Computed values

formula; space group; theory; electronic DOS at the Fermi energy [per eV per atom]
Ca2Pd3AgSn4; P-4m2, No. 115; DFT-r2SCAN; 0.42